Computed values

## La5AgTe4 (space group #71)
r2SCAN+rVV10 results
average net Bader charge per Ag atom: -1.61 e
average net Bader charge per La atom: 1.49 e
average net Bader charge per Te atom: -1.45 e

## ZnIn2Ga9 (space group P4/mmm)
DFT (r2SCAN) results
average net Bader charge per Zn atom: 0.05 e
average net Bader charge per In atom: 0.26 e
average net Bader charge per Ga atom: -0.06 e

## BaSrAuAl (space group #160)
r2SCAN+rVV10 results
average net Bader charge per Ba atom: 0.91 e
average net Bader charge per Sr atom: 0.92 e
average net Bader charge per Au atom: -2.45 e
average net Bader charge per Al atom: 0.62 e

## AgGaAl (space group I4mm)
DFT (r2SCAN) results
average net Bader charge per Ag atom: -0.44 e
average net Bader charge per Ga atom: -0.25 e
average net Bader charge per Al atom: 0.69 e

## Rb3Ag2PdF9 (space group #164)
DFT (r2SCAN) results
average net Bader charge per Rb atom: 0.91 e
average net Bader charge per Ag atom: 1.06 e
average net Bader charge per Pd atom: 1.52 e
average net Bader charge per F atom: -0.71 e

## AuIr2Te4 (space group Fd-3m)
r2SCAN+rVV10 results
average net Bader charge per Au atom: -0.31 e
average net Bader charge per Ir atom: -0.38 e
average net Bader charge per Te atom: 0.27 e

## SnSbTe3 (space group #11)
r2SCAN+rVV10 results
average net Bader charge per Sn atom: 0.73 e
average net Bader charge per Sb atom: 0.58 e
average net Bader charge per Te atom: -0.44 e

## Nb10Sn7 (space group #162)
DFT (r2SCAN) results
average net Bader charge per Nb atom: 0.64 e
average net Bader charge per Sn atom: -0.92 e

## chromium diselenide (CrSe2) (space group #194)
r2SCAN+rVV10 results
average net Bader charge per Cr atom: 1.13 e
average net Bader charge per Se atom: -0.57 e

## HfAgGa2 (space group #123)
DFT (r2SCAN) results
average net Bader charge per Hf atom: 1.42 e
average net Bader charge per Ag atom: -0.62 e
average net Bader charge per Ga atom: -0.40 e

## Tl3NbS4 (space group #217)
r2SCAN+rVV10 results
average net Bader charge per Tl atom: 0.61 e
average net Bader charge per Nb atom: 1.90 e
average net Bader charge per S atom: -0.94 e

## Ca2ThPuN4 (space group #10)
DFT (r2SCAN) results
average net Bader charge per Ca atom: 1.46 e
average net Bader charge per Th atom: 2.31 e
average net Bader charge per Pu atom: 2.01 e
average net Bader charge per N atom: -1.81 e

## Na3RhH4 (space group #63)
DFT (r2SCAN) results
average net Bader charge per Na atom: 0.82 e
average net Bader charge per Rh atom: -0.45 e
average net Bader charge per H atom: -0.50 e

## Rb3LaEr2Te6 (space group #12)
r2SCAN+rVV10 results
average net Bader charge per Rb atom: 0.78 e
average net Bader charge per La atom: 1.76 e
average net Bader charge per Er atom: 1.82 e
average net Bader charge per Te atom: -1.29 e

## Y6InAs2Te3 (space group #12)
r2SCAN+rVV10 results
average net Bader charge per Y atom: 1.71 e
average net Bader charge per In atom: -1.94 e
average net Bader charge per As atom: -1.97 e
average net Bader charge per Te atom: -1.45 e

## AgRh5Se8 (space group #216)
DFT (r2SCAN) results
average net Bader charge per Ag atom: 0.31 e
average net Bader charge per Rh atom: 0.31 e
average net Bader charge per Se atom: -0.23 e

## GaTeBr (space group #36)
r2SCAN+rVV10 results
average net Bader charge per Ga atom: 0.86 e
average net Bader charge per Te atom: -0.33 e
average net Bader charge per Br atom: -0.53 e

## Sc2Te (space group Immm)
DFT (r2SCAN) results
average net Bader charge per Sc atom: 0.83 e
average net Bader charge per Te atom: -1.65 e

## TbCd2 (space group #191)
DFT (r2SCAN) results
average net Bader charge per Tb atom: 1.40 e
average net Bader charge per Cd atom: -0.70 e

## Dy2CdTe4 (space group Fd-3m)
r2SCAN+rVV10 results
average net Bader charge per Dy atom: 1.79 e
average net Bader charge per Cd atom: 0.68 e
average net Bader charge per Te atom: -1.06 e

## Zr2B (space group #63)
DFT (r2SCAN) results
average net Bader charge per Zr atom: 0.63 e
average net Bader charge per B atom: -1.25 e

## Rb2Mg2O3 (space group #14)
DFT (r2SCAN) results
average net Bader charge per Rb atom: 0.77 e
average net Bader charge per Mg atom: 1.72 e
average net Bader charge per O atom: -1.66 e

## CaBiTaO6 (space group #163)
DFT (r2SCAN) results
average net Bader charge per Ca atom: 1.68 e
average net Bader charge per Bi atom: 2.62 e
average net Bader charge per Ta atom: 3.01 e
average net Bader charge per O atom: -1.22 e

## Ba2CrHfO6 (space group #139)
r2SCAN+U results
average net Bader charge per Ba atom: 1.57 e
average net Bader charge per Cr atom: 2.10 e
average net Bader charge per Hf atom: 2.64 e
average net Bader charge per O atom: -1.31 e